With HSE06+SOC, we obtain for holes in HfO₂ [Pbca] a thermoelectric power at 600 K and a carrier density of 1e+18 cm⁻³ of 750 μV/K, a thermoelectric power at 600 K and a carrier density of 1e+19 cm⁻³ of 552 μV/K, a thermoelectric power at 600 K and a carrier density of 1e+20 cm⁻³ of 353 μV/K and a thermoelectric power at 600 K and a carrier density of 1e+21 cm⁻³ of 152 μV/K.
With r2SCAN meta-GGA, we obtain for La12Si6Bi [Im-3] a mean La Bader volume of 29.7 Å³, a mean Si Bader volume of 28.9 Å³ and a mean Bi Bader volume of 48.7 Å³.
With r2SCAN+rVV10, we obtain for a (121)-oriented ZnLi₂GeSe₂S₂ surface [C2] (remark: from the mean of two faces 0.3 eV apart; a learned potential puts a cut that couldn't be used 0.06 J/m² lower) a surface semilocal EA of 4.02 eV and a VBM depth below vacuum (semi-local functional) of 6.70 eV.
Calculations on AgSn4 [Ccce] with HSE06 hybrid DFT yield a lowest zone-center optical phonon frequency (negative if imaginary) of 22.85 1/cm.
With r2SCAN+rVV10, we obtain for InMgCs₂Sb₂ [Ibam] a shortest Mg–Sb bond length of 2.94 angstrom, a shortest In–Sb bond length of 3.06 angstrom and a shortest Cs–Sb bond length of 3.88 angstrom.
With r2SCAN meta-GGA, we obtain for V2Mn3Al [P4/mmm] an elastic tensor component C11 of 160 GPa, an elastic tensor component C12 of 55.1 GPa, an elastic tensor component C13 of 43.9 GPa, an elastic tensor component C33 of 168 GPa, an elastic tensor component C44 of 96.0 GPa and an elastic tensor component C66 of 102 GPa.
With r2SCAN+rVV10, we obtain for ZrCuKTe₃ [P2₁/m] a potassium electric field gradient (V_zz) of 0.78 ×10²¹ V/m², a quadrupole asymmetry parameter for potassium of 0.97, a K quadrupolar coupling constant C_Q (absolute value) of 1.14 MHz, a highest NQR transition frequency for K of 0.655 MHz, a copper electric field gradient (V_zz) of 1.76 ×10²¹ V/m² and a quadrupole asymmetry parameter for copper of 0.03.
Calculations on SrPdBi2 [P4/nmm] with r2SCAN+rVV10 yield a volumetric mass density of 9.02 g/cm³.
With SCAN, we obtain for Lu2TiNbO7 [Cm] a net magnetic moment μ of 0.09 μB/atom.
Calculations on PtRh₂YB [P4/mmm] with r2SCAN meta-GGA (remark: without LO-TO splitting) yield a highest optical phonon frequency at Γ of 570 1/cm.
With the Boltzmann equation for a metal (r2SCAN, scaled by Ziman's formula, with PBEsol's spin-orbit correction), we obtain for Ir₃YP [I4mm] a phonon-limited resistivity at 77 K from the Ziman formula (r2SCAN, including any spin-orbit correction) of 7.42 uOhm cm.
With r2SCAN meta-GGA, we obtain for a (131)-oriented Sc₆SiS₅ surface [C2/m] a surface energy per unit area of 0.69 J/m2.
With r2SCAN meta-GGA, we obtain for Co₄AcYB₄ [P4/mmm] a volume per atom of 12.9 Å³/atom.
Calculations on GaNaFr₂F₆ [R3̄m] with HSE06 hybrid DFT yield a calculated smallest direct gap of 8.03 eV, a calculated band gap with SOC of 7.44 eV and a calculated SOC-corrected minimum direct gap of 7.44 eV.
With r2SCAN+rVV10, we obtain for TcAg₂NaF₈ [P2/m] a sodium electric field gradient (V_zz) of -2.10 ×10²¹ V/m², a quadrupole asymmetry parameter for sodium of 0.42, a Na quadrupolar coupling constant C_Q (absolute value) of 5.28 MHz, a highest NQR transition frequency for Na of 2.71 MHz, a silver electric field gradient (V_zz) of 6.99 ×10²¹ V/m² and a quadrupole asymmetry parameter for silver of 0.99.
With r2SCAN meta-GGA, we obtain for TcUS₃ [Pnma] a net magnetic moment μ of 0.20 μB/atom.